DFT results

According to r²SCAN+rVV10, calcium zirconate (010) grown on 1L tungsten diselenide (remark: this method missed its lab check) has a bulk static εzz of the film material (z along the film normal) of 49.4 and an electronic contribution to the film material's bulk dielectric constant along the normal of 4.23.